Computed values

TiLiAu [I4mm] by DFT (PBEsol) (remark: not the ground state) -> magnetic moment 0.65 μB/formula unit
Al$_9$Rh$_2$ [P2$_1$/c] by r2SCAN meta-GGA -> total magnetization 0.00 μB per formula unit
O$_6$P$_4$Se [P2$_1$/c] by r²SCAN+rVV10 -> net magnetic moment 0.00 μB per formula unit
L12 Fe$_3$Ga [Pm$\bar{3}$m] by r2SCAN meta-GGA -> total spin moment 7.27 μB/formula unit
F$_3$HOPd$_2$ [P2$_1$] by r2SCAN meta-GGA -> net magnetic moment 0.00 μB/formula unit
Ba$_2$LaO$_6$Pa [P2$_1$/c] by r2SCAN meta-GGA -> net magnetic moment 0.00 μB/formula unit
InOTi$_3$ [Cmcm] by r2SCAN meta-GGA -> magnetic moment 0.00 μB/formula unit
Cr$_5$MoRh$_6$ [P2/m] by r2SCAN meta-GGA -> net magnetisation per formula unit 0.00 μB
F$_9$Sc$_2$V [Cmmm] by r²SCAN+U -> total spin moment 0.00 μB/formula unit
B$_5$C$_3$Nd$_2$ [Amm2] by r2SCAN meta-GGA (remark: 4f moments left out) -> magnetic moment 0.00 μB/formula unit
Ca2CuCd2P3 [P-6m2] by r²SCAN+rVV10 -> total magnetic moment 0.00 μB/formula unit
UOS (uranium(IV) oxysulfide) [P4/nmm] by PBEsol+SOC (remark: other calculations of this phase find no net moment) -> magnetic moment per formula unit 1.51 μB
Li$_2$MnSe$_2$ [Ibam] by r²SCAN+rVV10 -> total magnetic moment per formula unit 0.00 μB
CuGaO$_3$Tl$_2$ [Cm] by HSE06+D3 -> net magnetisation per formula unit 0.00 μB
CsHg$_4$Sb$_3$ [P4/mmm] by r2SCAN meta-GGA -> magnetic moment 0.00 μB per formula unit
CoCuLa$_2$ [P2$_1$/m] by r2SCAN meta-GGA -> net magnetisation per formula unit 0.00 μB